Calculated properties

zinc-blende ZnS [#216] (uniaxially strained by -1% along [110]) was studied in GGA-PBEsol (remark: doubtful), where its tension-positive uniaxial stress equals -1.137 GPa.